According to r²SCAN+D3, Cu3Au-type PdAu3 has a volume of the conventional unit cell (4 atoms) of 66.04 Å³. At the r²SCAN+rVV10 level, NaH2AsO4 (Cc) shows a volume of the conventional unit cell (Z = 4) of 333.8 Å³. At the r2SCAN level, GaInAsSb (Pmm2) shows a volume of the conventional unit cell of 114.8 Å³ and a number of formula units Z of 1. According to r2SCAN, hexagonal MoCoAs2 (No. 194) has a volume of the conventional unit cell of 118.7 Å³, a number of atoms in the cell of 8 and a volume per atom of 14.84 Å³.